At the PBEsol+DMFT level, the (100) facet of K₂PdS₂ (Immm, orthorhombic) (thickness t = 9.0 Å) shows a linear specific heat coefficient γ of 2.245 mJ/(mol K²).

At the PBEsol+DMFT level, Ba₂NiPdSb₂ (P-6m2, hexagonal) shows a linear specific heat coefficient γ of 37.626 mJ/(mol K²).

At the PBEsol+DMFT level, Co₃Pd (Pmmn, orthorhombic) shows a linear specific heat coefficient γ of 103.80 mJ/(mol K²).

At the PBEsol+DMFT level, AlCr₅ (P4/mmm, tetragonal) shows a linear specific heat coefficient γ of 34.836 mJ/(mol K²).

At the PBEsol+DMFT level, NbSn₂ (I4/mcm, tetragonal) shows a linear specific heat coefficient γ of 5.148 mJ/(mol K²).

At the PBEsol+DMFT level, AlN₂Ti (R-3m, rhombohedral) shows a linear specific heat coefficient γ of 3.800 mJ/(mol K²).

At the PBEsol+DMFT level, Co₇CuNb₃Ti (R3m, rhombohedral) shows a linear specific heat coefficient γ of 53.40 mJ/(mol K²).

According to PBEsol+DMFT, Ru2Ni9As (P4/mmm) has a linear specific heat coefficient γ of 64.58 mJ/(mol K²).